beta-gallia, defect pair of silicon on the gallium site and an oxygen vacancy defect by hybrid DFT (HSE06) (remark: Si_Ga–v_O(+3) has rearranged away from the named sites; shallow levels aren't counted) → most positive stable charge state 3 e
gallium monoarsenide, defect pair of antisite gallium on the arsenic sublattice and nitrogen on the arsenic site by hybrid DFT (HSE06) (remark: shallow levels aren't counted) → most positive stable charge state 1 e, lowest stable charge state q<sub>min</sub> -2 e
cubic yttrium(III) oxide, defect pair of fluorine on the oxygen site and nitrogen on the oxygen site by hybrid DFT (HSE06) (remark: F_O–N_O(+5) may not be converged; shallow levels aren't counted) → most positive stable charge state 5 e
wurtzite GaN in P63mc, Al on Ga's site next to interstitial F by hybrid DFT (HSE06) (remark: Al_Ga–F_i can rearrange into a lower defect; shallow levels aren't counted) → most positive stable charge state 1 e, lowest stable charge state q<sub>min</sub> -1 e
monoclinic hafnium dioxide, defect pair of tin on the hafnium site and a copper interstitial by hybrid DFT (HSE06) (remark: shallow levels aren't counted) → most positive stable charge state 3 e
elemental silicon, defect pair of bismuth at a substitutional site and antimony at a substitutional site by hybrid DFT (HSE06) (remark: shallow levels aren't counted) → most positive stable charge state 2 e, lowest stable charge state q<sub>min</sub> 0 e
c-boron nitride, defect pair of oxygen on the nitrogen site and silicon on the boron site by hybrid DFT (HSE06) (remark: shallow levels aren't counted) → most positive stable charge state 2 e, lowest stable charge state q<sub>min</sub> 0 e
monoclinic zirconium oxide, defect pair of fluorine on the oxygen site and hafnium on the zirconium site by hybrid DFT (HSE06) (remark: shallow levels aren't counted) → most positive stable charge state 1 e, lowest stable charge state q<sub>min</sub> 0 e
magnesium monoxide, defect pair of fluorine on the oxygen site and a magnesium vacancy defect by hybrid DFT (HSE06) (remark: shallow levels aren't counted) → most positive stable charge state 2 e, lowest stable charge state q<sub>min</sub> -1 e
hafnium zirconate in Pc, #7, defect pair of aluminum on the zirconium site and magnesium on the hafnium site, ordered alloy structure by hybrid DFT (HSE06) (remark: the host may rearrange around Al_Zr–Mg_Hf(0); Al_Zr–Mg_Hf can rearrange into a lower defect; shallow levels aren't counted) → most positive stable charge state 0 e
cuprite (dicopper oxide), defect pair of nitrogen on the oxygen site and a copper vacancy defect by hybrid DFT (HSE06) (remark: shallow levels aren't counted) → most positive stable charge state 0 e, lowest stable charge state q<sub>min</sub> -1 e
2H-molybdenum(IV) sulfide in P6<sub>3</sub>/mmc, #194, hydrogen interstitial by hybrid DFT (HSE06) (remark: shallow levels aren't counted) → most positive stable charge state 1 e, lowest stable charge state q<sub>min</sub> -1 e
alpha-Al2O3 in R-3c, Y on Al's site next to Zn on Al's site by hybrid DFT (HSE06) (remark: shallow levels aren't counted) → most positive stable charge state 2 e, lowest stable charge state q<sub>min</sub> -1 e
C in Fd-3m, Ge on C's site next to Si on C's site by hybrid DFT (HSE06) (remark: shallow levels aren't counted) → most positive stable charge state 1 e, lowest stable charge state q<sub>min</sub> 0 e
alpha-quartz germanium oxide in P3<sub>1</sub>21, #152, boron on the germanium site by hybrid DFT (HSE06) (remark: the host may rearrange around B_Ge(+1); shallow levels aren't counted) → most positive stable charge state 1 e
β-trisilicon tetranitride in P6<sub>3</sub>/m, #176, defect pair of titanium on the silicon site and a nitrogen vacancy defect by hybrid DFT (HSE06) (remark: shallow levels aren't counted) → most positive stable charge state 3 e, lowest stable charge state q<sub>min</sub> -3 e
4H-carborundum, defect pair of a nitrogen interstitial and a nitrogen interstitial by hybrid DFT (HSE06) (remark: the host may rearrange around N_i–N_i(+2); shallow levels aren't counted) → most positive stable charge state 2 e